DFT results

When titanium substituting for germanium in orthorhombic Sn7GeO16 (Immm) is calculated with r²SCAN, against HSE06's band edges, the donor level below the CBM is 2.51 eV and the depth of the deepest CTL from the closest band edge is 0.33 eV.

When tin substituting for arsenic in tetragonal magnesium arsenide (MgAs2) (I4122) is calculated with r²SCAN, against HSE06's band edges, the donor level below the CBM is 1.10 eV, the acceptor level above the VBM is 0.75 eV, the depth of the deepest CTL from the closest band edge is 0.74 eV, the defect-related photoluminescence (PL) peak energy is 0.54 eV and the classical capture barrier is 0.34 eV.

We ran r²SCAN, against HSE06's band edges on sodium substituting for strontium in triclinic Sr10PbBi4HfO24 (P-1) and found that its donor level below the CBM is 1.30 eV, its depth of the deepest CTL from the closest band edge is 1.04 eV and its acceptor level above the VBM is 1.04 eV.

We ran r²SCAN, against HSE06's band edges on arsenic substituting for selenium in monoclinic Ag2Ga2SeS3 (C2) and found that its donor level below the CBM is 1.81 eV, its acceptor level above the VBM is 1.06 eV and its depth of the deepest CTL from the closest band edge is 0.97 eV.

We ran r²SCAN+rVV10, against HSE06's band edges on copper substituting for bismuth in orthorhombic dibismuth triselenide and found that its donor level below the CBM is 0.89 eV, its acceptor level above the VBM is 0.64 eV, its depth of the deepest CTL from the closest band edge is 0.65 eV, its defect-related photoluminescence (PL) peak energy is 0.47 eV and its classical capture barrier is 0.30 eV.

When a hydrogen interstitial defect in monoclinic lead zirconium oxide (PbZrO4) (P2/c) is calculated with r²SCAN+rVV10, against HSE06's band edges, the donor level below the CBM is 0.41 eV, the acceptor level above the VBM is 2.98 eV, the depth of the deepest CTL from the closest band edge is 0.41 eV and the formation energy of H_i⁺ at the VBM is -2.49 eV.

When interstitial S in MgHg2S3 (Imm2) is calculated with r²SCAN+rVV10, against HSE06's band edges, the donor level below the CBM is 1.09 eV and the depth of the deepest CTL from the closest band edge is 0.45 eV.

We ran r²SCAN, against HSE06's band edges on rubidium substituting for barium in rhombohedral barium molybdenum oxide (Ba3Mo2O9) (R-3c) and found that its donor level below the CBM is 3.46 eV, its acceptor level above the VBM is 0.92 eV and its depth of the deepest CTL from the closest band edge is 0.92 eV.